Calculated properties

Q: What does r2SCAN give for hexagonal La3MnAlS7 in P63?
A: The unit cell volume is 553.0 Å³ and the number of formula units Z is 2.

Q: What does r2SCAN give for monoclinic Sr4Zn2As2BiSb in Cm?
A: The unit cell volume is 613.0 Å³ and the number of formula units Z is 2.

Q: What does r2SCAN give for SiGe in P-4m2?
A: The cell volume V is 170.7 Å³ and the number of atoms in the cell is 8.

Q: What does mBEEF give for PuSe in Pm-3m?
A: The unit-cell volume is 45.12 Å³ and the number of formula units Z is 1.

Q: What does r2SCAN give for orthorhombic Pd5Be4P in Cmmm?
A: The cell volume V (Z = 4) is 492.8 Å³.

Task: estimate the PBEsol result for SnGeTe3 in Ima2.
Answer: cell volume V (Z = 4) 619.2 Å³ and volume per atom 30.96 Å³

Task: estimate the MACE-MPA-0 (machine-learned potential) result for rhombohedral PdNi in R-3m.
Answer: cell volume V (hexagonal axes) 80.32 Å³ and number of formula units Z 3

Q: What does r2SCAN give for tetragonal ordered AuMg0.5Zn0.5 in P4/mmm?
A: The conventional cell volume (4 atoms) is 65.94 Å³ and the volume per atom is 16.48 Å³.